Computed values

crystal, symmetry, functional, mean atoms-in-molecules (AIM) basin volume for Sr [Å^3], mean atoms-in-molecules (AIM) basin volume for Mn [Å^3], mean atoms-in-molecules (AIM) basin volume for O [Å^3], mean atoms-in-molecules (AIM) basin volume for F [Å^3]
Sr5Mn3O12F, "P6_3/m, no. 176", r²SCAN+U, 16.9, 7.7, 15.9, 19.0